First-principles data

[r2SCAN] AgNi7 in R-3m: cell volume (hexagonal axes) = 275.3 Å³, number of atoms in the cell = 24
[HISS+SOC] Au2Ni3Sn2 in R-3m: cell volume (hexagonal axes) = 321.7 Å³, number of atoms in the cell = 21